Formula & Symmetry & Functional & V/N [Å3/atom] \\
\hline
monoclinic RhCoGe$_{2}$ & No. 11 & r2SCAN & 14 \\